First-principles data

crystal & symmetry & system & method & remark & result \\
\hline
MnSn2 & Fddd & - & r2SCAN & - & computed band gap with spin-orbit coupling 0.00 eV \\
TaMoSb & P4/nmm & - & r2SCAN+rVV10 & - & states at the Fermi level per eV per atom of its element (Ta 5d) 0.36; states at the Fermi level per eV per atom of its element (Mo 4d) 0.78; states at the Fermi level per eV per atom of its element (Sb 5s) 0.069; states at the Fermi level per eV per atom of its element (Sb 5p) 0.34 \\
Pb3GeS3Se & Pmmm & - & PET-OMAD-S (machine-learned potential) & - & bulk modulus 56 GPa \\
CuMg30FeO32 & P4/mmm & - & r2SCAN+U & - & magnetisation 0.098 T \\
La3YP4 & Cmmm & - & r2SCAN+rVV10 & - & mean Bader charge (La) 1.70 e; mean Bader charge (Y) 1.88 e; mean Bader charge (P) -1.75 e \\
amorphous Se-Ge (14 at.% Ge, balance Se) & - & - & r2SCAN+rVV10 & a learned potential made the glass & density 4.18 g/cm³ \\
BL AlSiSe3 & - & - & r2SCAN+rVV10 & this method failed a lab check: work of separation & work of separation 0.246 J/m² \\
CaZrCu2 & P4/mmm & cell parameters taken from CaZrIr2 & AM05 & doubtful & mean Fermi velocity 3.362 10⁵ m/s \\
Cu8Ge3 & C2/m & - & r2SCAN & - & shear modulus 40 GPa; Young's modulus 109 GPa \\
Fr3VCl6·4H2O & Immm & - & r2SCAN+U & - & electron density of states mass 8.6 m_e; effective density of conduction states at 300 K 6.3e+20 per cm³; distance to the next conduction band of its spin 1.66 eV; distance to the conduction bottom of the other spin 1.26 eV; hole mass 13 m_e; hole density of states mass 7.4 m_e \\
amorphous Se-Te-Ge (35 at.% Te and 16 at.% Ge, balance Se) & - & - & r2SCAN with HSE06's shift & a learned potential made the glass & refractive index at 1550 nm 3.171 \\
(001) BaRh2Si9 surface & C2/c & terminated by Si over 2 Si & r2SCAN & - & outer atoms move out from slab middle (Si) -0.13 Å \\
SrLaPt6P2 & P4mm & - & r2SCAN & - & magnetic moment 0.00 μB per atom \\
CaMgO2 & Pmmn & - & r2SCAN & - & vibrational free energy (50 K) 62 meV/atom; vibrational free energy (100 K) 61 meV/atom; vibrational free energy (200 K) 54 meV/atom; vibrational free energy (298 K) 39 meV/atom; vibrational free energy (600 K) -43 meV/atom; vibrational free energy (1000 K) -209 meV/atom \\
La2Pd4InGa & P-3m1 & - & r2SCAN & - & formation energy -0.84 eV per atom \\
C18H20CuN4O6 & P-1 & - & r2SCAN+rVV10 & - & vibrational free energy (50 K) 209 meV/atom; vibrational free energy (100 K) 208 meV/atom; vibrational free energy (200 K) 202 meV/atom; vibrational free energy (298 K) 194 meV/atom; vibrational free energy (600 K) 148 meV/atom; vibrational free energy (1000 K) 52 meV/atom \\
CdZnTe2 & Cm & In dopant on a Cd site, on the 2a site, fractional coordinates 0, 0, 0 & HSE06 & further charges may be stable & transition level above valence band (+1/-1) 1.75 eV; transition level below conduction band (+1/-1) 0.09 eV \\
CoMn3O8 & R-3m & - & r2SCAN+U+rVV10 & - & field gradient Vzz (Co) 12.1 ×10²¹ V/m²; field gradient's asymmetry (Co) 0.00; quadrupole coupling size (Co) 123 MHz; highest NQR line (Co) 26.3 MHz; field gradient Vzz (Mn) 2.29 ×10²¹ V/m²; field gradient's asymmetry (Mn) 0.06 \\
amorphous Si57Zr22Mg21 oxynitride with 5% N & - & - & r2SCAN+rVV10 & a learned potential made the glass & density 3.29 g/cm³ \\
BaP8 & P-1 & mobile electrons & r2SCAN + SOC & The undoped crystal's own electrons and holes change the coefficient by 10 μV/K or more up to 10¹⁸ per cm³ at 900 K, and the second set's often at heavier doping and lower temperature too. Those values hang on the gap, and on giving electrons and holes the same relaxation time. r2SCAN usually makes a gap too narrow. HSE06 gives these bands a gap of 1.44 eV & Seebeck coefficient at 300 K (doping 1e+18 per cm³) -522 μV/K; Seebeck coefficient at 300 K (doping 1e+19 per cm³) -327 μV/K; Seebeck coefficient at 300 K (doping 1e+20 per cm³) -155 μV/K \\
KMg2Cd2As3 & R-3m & - & r2SCAN+rVV10 & - & energy above hull 0.0 meV/atom; cohesive energy 2.63 eV/atom; density 4.42 g/cm³ \\
RbNa2SbO4 & I-42m & - & PBEsol & - & electron effective mass 0.44 electron masses \\
KxAg1−xTaO3 (x = 0.5)/PbSnO3 heterojunction grown on K0.5Ag0.5TaO3(001) & - & - & a dielectric-dependent hybrid + SOC & - & hole barrier from the first layer into the second -0.335 eV; computed first layer's gap 3.584 eV; computed second layer's gap 3.224 eV \\
Ag3BiTe4 & C2/m & neutral Ag vacancy, Ag-rich & r2SCAN+rVV10 & - & formation energy 0.40 eV \\
Nb3Ga2C & P4132 & - & r2SCAN & - & electrons per atom (filled shells, Nb 4d) 4.1; band centre from the Fermi level (filled shells, Nb 4d) -2.90 eV; electrons per atom (filled shells, Ga 4s) 0.9; band centre from the Fermi level (filled shells, Ga 4s) -7.83 eV; electrons per atom (filled shells, Ga 4p) 2.3; band centre from the Fermi level (filled shells, Ga 4p) -3.81 eV \\
MgTi & Cmme & - & r2SCAN & - & elastic constant (C11) 83.9 GPa; elastic constant (C12) 85.2 GPa; elastic constant (C13) 34.8 GPa; elastic constant (C22) 85.0 GPa; elastic constant (C23) 33.1 GPa; elastic constant (C33) 130 GPa \\
Mn3Pd12Sn & P4/mmm & - & r2SCAN & - & states at the Fermi level per eV per atom of its element (Mn 3d) 0.23; states at the Fermi level per eV per atom of its element (Pd 4d) 0.75; states at the Fermi level per eV per atom of its element (Sn 5s) 0.16; states at the Fermi level per eV per atom of its element (Sn 5p) 0.28 \\
PdAuGa4 & I41/amd & - & r2SCAN & - & interband ε2 (0.5 eV) 39; interband ε2 (0.75 eV) 37; interband ε2 (1 eV) 28; interband ε2 (1.25 eV) 17; interband ε2 (1.5 eV) 13; interband ε2 (2 eV) 12 \\
rhombohedral SbI3 & R-3 & Li interstitial defect & r2SCAN+rVV10 with HSE06 band edges & further charges may be stable & transition level above valence band (+1/0) 2.00 eV; transition level below conduction band (+1/0) 0.62 eV \\
NaAlH4 & I41/a & - & r2SCAN & - & electronic permittivity 3.03; ionic permittivity 5.44; refractive index 1.74; birefringence 0.036; reflectance below the gap 0.073; electronic polarisability 6.55 Å³ per formula unit \\
Na2BaSr2Sn2 & R-3m & - & r2SCAN & - & energy above hull 44 meV/atom; cohesive energy 2.58 eV/atom; density 3.85 g/cm³; formation energy with spin-orbit coupling -0.541 eV/atom \\
GaAlO3 & Pna21 & - & r2SCAN & - & strongest infrared line 566 cm-1; strongest infrared line's intensity 357 km/mol; total infrared intensity 3702 km/mol; highest polar longitudinal frequency 882 cm-1 \\